At the DD-r2SCANH level, Bi$_{4}$S$_{3}$Sb$_{2}$ (P$\bar{3}$m1, trigonal) shows a calculated band gap of 0.67 eV.

At the r2SCAN+D3(BJ) level, Ti2VS2Se4 (P3m1) shows a calculated band gap of 0.00 eV.

At the HSE06 level, CuGdPbSe$_{3}$ (Cmcm, orthorhombic) shows a calculated band gap of 2.03 eV.

At the HSE06 level, Al$_{2}$AsSb (I$\bar{4}$2d, tetragonal) shows a calculated band gap of 1.83 eV.

According to mBEEF, Co$_{3}$Nb$_{2}$NiSi$_{6}$ (R3m, rhombohedral) (at the lattice parameters of V$_{2}$Co$_{3}$NiSi$_{6}$) has a calculated band gap of 0.00 eV.

At the r2SCAN+D3(BJ) level, Al2SnI6 (R3) shows a calculated band gap of 2.30 eV.

According to HSEsol, ScGa15Te8Se32 (I-4) has a calculated band gap of 2.19 eV.

At the r2SCAN+D3(BJ)-ATM level, SrPtZnAl2 (I4mm) shows a calculated band gap of 0.00 eV.

At the HSE06 level, thallium(I) orthovanadate (Imm2, orthorhombic) (-1.5% [100] uniaxial strain) shows a calculated band gap of 3.40 eV.

At the HSE06 level, Ni$_{2}$PdPtSi$_{2}$ (P4mm, tetragonal) shows a calculated band gap of 0.00 eV.

According to HSE06, Ga$_{2}$GeO$_{5}$ (Cmcm, orthorhombic) has a calculated band gap of 4.55 eV.

At the HSE06 level, BrCl$_{2}$HgRb (Cmcm, orthorhombic) shows a calculated band gap of 2.87 eV.

At the SG4 level, LiZr$_{3}$ (P6$_{3}$/mmc, hexagonal) shows a calculated band gap of 0.00 eV.

According to GW (G0W0 from HSE06), AsB$_{5}$N$_{3}$P (Imm2, orthorhombic) (shear strain of +2.25% between the [001] and [100] directions) has a calculated band gap of 1.61 eV.

According to HSE06, CsRbNbCl6 (P-31c) has a calculated band gap of 1.63 eV.

At the HSE06 level, CeLi$_{2}$SbSe$_{4}$ (I$\bar{4}$m2, tetragonal) shows a calculated band gap of 0.14 eV.

According to TM, Zr3Se5Te (R3) (-4.5% biaxial strain in the (0001) plane, other dimensions held) has a calculated band gap of 0.00 eV.

At the evGW0@PBEsol level, Al$_{3}$Co$_{3}$Li$_{3}$NbTa$_{2}$ (Imm2, orthorhombic) shows a calculated band gap of 0.77 eV.

According to HSE06, As$_{4}$CdMgSi$_{2}$ (I$\bar{4}$, tetragonal) has a calculated band gap of 1.91 eV.

At the HSE06 level, AlCaGeN$_{3}$ (Cc, monoclinic) shows a calculated band gap of 3.90 eV.

According to Hartree-Fock, KAgPbSe2 (P2/c) has a calculated band gap of 7.18 eV.

At the HSE06 level, titanium monotelluride (P4/nmm, tetragonal) shows a calculated band gap of 0.00 eV.

At the HSE06 level, K2Zr(PO4)2 (P-3) shows a calculated band gap of 6.58 eV.

At the HSE06+D3 level, rock-salt lead polonide shows a calculated band gap of 0.51 eV.

According to HSE06, ZrSnO4 (Cmmm) (1 + 1 superlattice) has a calculated band gap of 3.95 eV.

At the HSE12s level, Cd$_{2}$HgTe$_{3}$ (Pmn2$_{1}$, orthorhombic) shows a calculated band gap of 0.95 eV.

According to HSE06, CuPt$_{6}$Rh (P4/mmm, tetragonal) has a calculated band gap of 0.00 eV.

According to HSE06, Cs2VBr5 (I4mm) has a calculated band gap of 2.60 eV.

According to HSE06, MoNbW$_{4}$ (C2/m, monoclinic) (pressurized to 2 GPa) has a calculated band gap of 0.00 eV.

At the HSE06 level, AcAg$_{2}$F$_{8}$Pb (P$\bar{1}$, triclinic) shows a calculated band gap of 0.17 eV.

According to PBEsol, Ca$_{2}$CdSb$_{2}$ (Pnma, orthorhombic) has a calculated band gap of 0.22 eV.

At the r2SCAN+SOC level, Zr6RuInSi (P-6) shows a calculated band gap of 0.00 eV.